Simulation summary

When Al2GdGe4Rh4 (I-42m) is calculated with PBE+U, the cell volume is 392.7 Å³, the number of atoms in the cell is 22 and the volume per atom is 17.85 Å³.
We ran MACE-MPA-0 (machine-learned potential) on C5Pb2Si5Sn2 (R3m) and found that its volume of the unit cell (hexagonal axes) is 737.3 Å³ and its number of formula units Z is 3.